{"compound": "melt-quenched amorphous germanium-arsenic-tellurium (34 at.% Ge, 28 at.% As and 38 at.% Te)", "method": "r2SCAN+rVV10", "remark": "a learned potential made the glass", "vibrational entropy (300 K) [k_B per atom]": 5.09, "zero-point energy per atom [meV atom⁻¹]": 24.4}
{"compound": "amorphous Nb11Te89 oxide", "method": "r2SCAN+rVV10", "remark": "a learned potential made the glass", "vibrational entropy (300 K) [k_B per atom]": 2.85, "zero-point energy per atom [meV atom⁻¹]": 62.3}
{"compound": "melt-quenched amorphous titanium-nitrogen (69 at.% Ti and 31 at.% N)", "method": "r2SCAN meta-GGA", "remark": "a learned potential made the glass; some cells are partly ordered", "vibrational entropy (300 K) [k_B per atom]": 2.48, "zero-point energy per atom [meV atom⁻¹]": 59.5}
{"compound": "melt-quenched amorphous Zr23.5Hf15O30.8N30.8", "method": "r2SCAN+rVV10", "remark": "a learned potential made the glass", "vibrational entropy (300 K) [k_B per atom]": 2.37, "zero-point energy per atom [meV atom⁻¹]": 68.0}